CaHfTaIr2 (space group I-4m2); r2SCAN; G-modulus 47.5 GPa; elastic modulus 129 GPa; Poisson's ratio 0.36; crystal density 12.3 g cm⁻³; modulus of hydrostatic compression 149 GPa; A^U 0.32
Sr(OH)Cl·4H$_{2}$O (space group P$\bar{1}$); r²SCAN+rVV10 shifted to the HSE06 gap; refractive index at 589 nm in a direction 24° from the b axis 1.56; refractive index at 589 nm normal to the ab plane 1.57; refractive index at 589 nm in a direction 23° from the a axis 1.58
RhSbS (space group P2$_{1}$3); HSE06 with spin–orbit coupling; 900 K conductivity-to-relaxation-time ratio (undoped) 0.0035 ×10¹⁸ per Ω m s
LaRh$_{4}$Sn$_{6}$ (space group I$\bar{4}$2m); r2SCAN; bulk modulus K 117 GPa
Co$_{2}$Ir (space group Cm); r²SCAN with spin–orbit coupling; magnetic anisotropy energy density 12.8 MJ/m³; magnetic anisotropy energy (MAE) 1.5 meV per magnetic atom; μ₀H_a 23 T; magnetic hardness parameter 2.91; theoretical (BH)_max 377 kJ/m³; spin magnetization 1.38 T
Li$_{3}$HF$_{2}$ (space group C2/c); PBEsol; average distance d$_{avg}$ from F to the 6 nearest atoms 1.999 Å; average distance d$_{avg}$ from H to the 6 nearest atoms 2.009 Å
Ba(IO3)2 (space group Pbcn); r²SCAN+rVV10; calculated minimum direct energy gap 3.70 eV
CuBSe$_{2}$(110) (I$\bar{4}$2d) grown on Sb$_{2}$Te$_{3}$(0001) (R$\bar{3}$m); r²SCAN+rVV10; work of separation W$_{sep}$ 0.255 J m-2; minimum atom–atom distance between film and substrate 3.49 Å; interfacial dipole -0.0681 eV
Tb$_{4}$Fe$_{2}$O$_{9}$ (space group P2$_{1}$/c); r2SCAN (remark: 4f moments left out); largest site-resolved magnetic moment 3.58 Bohr magnetons; saturation magnetization 0.00 T; energy change from FM to the most stable non-FM ordering -107 meV per magnetic atom
Sr$_{2}$Pd$_{3}$AuSi$_{4}$ (space group P$\bar{4}$m2); r2SCAN; imaginary part of the interband dielectric function at 3 eV 8.2; imaginary part of the interband dielectric function at 5 eV 5.9
Sr2Y3Pd9P7 (space group P-6), (12-31) surface; r²SCAN+rVV10; surface energy σ 1.28 J m-2
LaCo$_{2}$PN (space group Cmcm); r2SCAN; number of electrons in occupied 5d states per La atom 1.9; lanthanum 5d band centre (filled states only, Fermi level at zero) -3.34 eV; number of electrons in occupied 4f states per La atom 0.3; lanthanum 4f band centre (filled states only, Fermi level at zero) -2.18 eV; number of electrons in occupied 3d states per Co atom 7.7; cobalt 3d band centre (filled states only, Fermi level at zero) -2.42 eV